First-principles data

When τ-manganese aluminum is calculated with rev-vdW-DF2, the unit-cell volume is 25.90 Å³ and the number of atoms in the cell is 2.
We ran DFT (PBE) on Er₄RhNi₆P₆ in Im-3m and found that its unit-cell volume is 492.7 Å³ and its number of atoms in the cell is 34.
When Li₂Ca₂MgO₄ in R-3m is calculated with r2SCAN meta-GGA, the unit-cell volume (hexagonal axes, 27 atoms) is 295.1 Å³.
We ran r²SCAN+rVV10 on PdTeI₂ in P-1 and found that its unit-cell volume is 250.3 Å³ and its number of formula units Z is 2.
When TaPd₁₂Sn₃ in P4/mmm is calculated with r2SCAN meta-GGA, the unit-cell volume is 253.0 Å³ and the number of atoms in the cell is 16.
We ran PET-OMAD-S (machine-learned potential) on Cd₅SSe₄ in R3m and found that its unit-cell volume (hexagonal axes) is 823.0 Å³ and its number of formula units Z is 3.
When Ba2ZnO3 in C2/c is calculated with HSE06 hybrid DFT, the unit-cell volume is 837.6 Å³, the number of formula units Z is 8 and the volume per atom is 17.45 Å³.
We ran HSE06 hybrid DFT on In5N2AsSb2 in R3m and found that its unit-cell volume (hexagonal axes, 30 atoms) is 749.6 Å³ and its volume per atom is 24.99 Å³.
When La4YSn3 in I4/mcm is calculated with r²SCAN+SOC, the unit-cell volume is 1013 Å³, the number of atoms in the cell is 32 and the volume per atom is 31.67 Å³.
We ran SCAN on rock salt titanium(IV) carbide and found that its unit-cell volume is 80.92 Å³, its number of formula units Z is 4 and its volume per atom is 10.11 Å³.
We ran DFT (PBEsol) on CrGe₂Se₃ in Immm and found that its unit-cell volume is 242.9 Å³ and its number of atoms in the cell is 12.
We ran PET-MAD-S 1.6 (machine-learned potential) on Cu₂Ga₂Te₃S in C2 and found that its unit-cell volume is 399.3 Å³ and its number of formula units Z is 2.